Computed values

formula	space group	functional	result
ZrSnF6	Fm-3m	DFT (r2SCAN)	electric field gradient (EFG) Vzz at zirconium nuclei 0.00 ×10²¹ V/m²; electric field gradient (EFG) Vzz at tin nuclei 0.00 ×10²¹ V/m²; electric field gradient (EFG) Vzz at fluorine nuclei 5.48 ×10²¹ V/m²; asymmetry parameter of the electric field gradient at F 0.00
iron(III) oxyfluoride	No. 14	r2SCAN+U	electric field gradient (EFG) Vzz at iron nuclei -3.53 ×10²¹ V/m²; asymmetry parameter of the electric field gradient at Fe 0.24; electric field gradient (EFG) Vzz at oxygen nuclei -5.73 ×10²¹ V/m²; asymmetry parameter of the electric field gradient at O 0.57; O quadrupolar coupling magnitude 3.54 MHz; highest pure quadrupole resonance frequency of oxygen 1.01 MHz
CsCoAcF6	Imma	r2SCAN+U	electric field gradient (EFG) Vzz at cesium nuclei 7.21 ×10²¹ V/m²; asymmetry parameter of the electric field gradient at Cs 0.40; Cs quadrupolar coupling magnitude 0.598 MHz; highest pure quadrupole resonance frequency of cesium 0.126 MHz; electric field gradient (EFG) Vzz at cobalt nuclei -7.92 ×10²¹ V/m²; asymmetry parameter of the electric field gradient at Co 0.97
NaScIn2I6	No. 146	r2SCAN+rVV10	electric field gradient (EFG) Vzz at sodium nuclei 0.161 ×10²¹ V/m²; asymmetry parameter of the electric field gradient at Na 0.00; Na quadrupolar coupling magnitude 0.405 MHz; highest pure quadrupole resonance frequency of sodium 0.202 MHz; electric field gradient (EFG) Vzz at scandium nuclei 0.151 ×10²¹ V/m²; asymmetry parameter of the electric field gradient at Sc 0.00
CaZn2(O2)(PO4)2	No. 15	DFT (r2SCAN)	electric field gradient (EFG) Vzz at calcium nuclei 3.10 ×10²¹ V/m²; asymmetry parameter of the electric field gradient at Ca 0.81; Ca quadrupolar coupling magnitude 3.06 MHz; highest pure quadrupole resonance frequency of calcium 0.610 MHz; electric field gradient (EFG) Vzz at zinc nuclei -3.31 ×10²¹ V/m²; asymmetry parameter of the electric field gradient at Zn 0.60
α-BeCl2	Ibam	r2SCAN+rVV10	electric field gradient (EFG) Vzz at beryllium nuclei -0.026 ×10²¹ V/m²; asymmetry parameter of the electric field gradient at Be 0.13; Be quadrupolar coupling magnitude 0.033 MHz; highest pure quadrupole resonance frequency of beryllium 0.016 MHz; electric field gradient (EFG) Vzz at chlorine nuclei -10.1 ×10²¹ V/m²; asymmetry parameter of the electric field gradient at Cl 0.01
HfRh2Al5	No. 139	DFT (r2SCAN)	electric field gradient (EFG) Vzz at hafnium nuclei -4.39 ×10²¹ V/m²; asymmetry parameter of the electric field gradient at Hf 0.00; Hf quadrupolar coupling magnitude 358 MHz; highest pure quadrupole resonance frequency of hafnium 76.7 MHz; electric field gradient (EFG) Vzz at rhodium nuclei 1.11 ×10²¹ V/m²; asymmetry parameter of the electric field gradient at Rh 0.00
La4YMg2	R-3m	DFT (r2SCAN)	electric field gradient (EFG) Vzz at yttrium nuclei -1.25 ×10²¹ V/m²; asymmetry parameter of the electric field gradient at Y 0.00; electric field gradient (EFG) Vzz at magnesium nuclei 0.01 ×10²¹ V/m²
Ni4As3Se5	No. 146	DFT (r2SCAN)	electric field gradient (EFG) Vzz at arsenic nuclei 19.5 ×10²¹ V/m²; asymmetry parameter of the electric field gradient at As 0.12; As quadrupolar coupling magnitude 146 MHz; highest pure quadrupole resonance frequency of arsenic 73.4 MHz
Zr2NiIn5	No. 136	DFT (r2SCAN)	electric field gradient (EFG) Vzz at nickel nuclei 3.41 ×10²¹ V/m²; asymmetry parameter of the electric field gradient at Ni 0.07; Ni quadrupolar coupling magnitude 13.4 MHz; highest pure quadrupole resonance frequency of nickel 6.68 MHz
Hf6In2Al	No. 189	DFT (r2SCAN)	electric field gradient (EFG) Vzz at indium nuclei 18.8 ×10²¹ V/m²; asymmetry parameter of the electric field gradient at In 0.00; In quadrupolar coupling magnitude 351 MHz; highest pure quadrupole resonance frequency of indium 58.4 MHz; electric field gradient (EFG) Vzz at aluminum nuclei 1.63 ×10²¹ V/m²; asymmetry parameter of the electric field gradient at Al 0.00
CsKGeSe2S	C2/m	r2SCAN+rVV10	electric field gradient (EFG) Vzz at cesium nuclei 4.28 ×10²¹ V/m²; asymmetry parameter of the electric field gradient at Cs 0.47; Cs quadrupolar coupling magnitude 0.355 MHz; highest pure quadrupole resonance frequency of cesium 0.074 MHz; electric field gradient (EFG) Vzz at potassium nuclei -0.85 ×10²¹ V/m²; asymmetry parameter of the electric field gradient at K 0.58
SnMoF6	C2/m	r2SCAN+U	electric field gradient (EFG) Vzz at tin nuclei -5.90 ×10²¹ V/m²; asymmetry parameter of the electric field gradient at Sn 0.12; electric field gradient (EFG) Vzz at molybdenum nuclei -15.8 ×10²¹ V/m²; asymmetry parameter of the electric field gradient at Mo 0.02; Mo quadrupolar coupling magnitude 8.42 MHz; highest pure quadrupole resonance frequency of molybdenum 2.53 MHz
Tl2PaU2Se6	C2/m	r2SCAN+rVV10	electric field gradient (EFG) Vzz at thallium nuclei -4.35 ×10²¹ V/m²; asymmetry parameter of the electric field gradient at Tl 0.13
LaYAu2Ge2	No. 156	DFT (r2SCAN)	electric field gradient (EFG) Vzz at lanthanum nuclei -0.47 ×10²¹ V/m²; asymmetry parameter of the electric field gradient at La 0.00; La quadrupolar coupling magnitude 2.37 MHz; highest pure quadrupole resonance frequency of lanthanum 0.507 MHz; electric field gradient (EFG) Vzz at yttrium nuclei 0.48 ×10²¹ V/m²; asymmetry parameter of the electric field gradient at Y 0.00
RbKVSeS2	No. 12	r2SCAN+rVV10	electric field gradient (EFG) Vzz at rubidium nuclei 2.04 ×10²¹ V/m²; asymmetry parameter of the electric field gradient at Rb 0.09; Rb quadrupolar coupling magnitude 6.59 MHz; highest pure quadrupole resonance frequency of rubidium 3.30 MHz; electric field gradient (EFG) Vzz at potassium nuclei -1.02 ×10²¹ V/m²; asymmetry parameter of the electric field gradient at K 0.21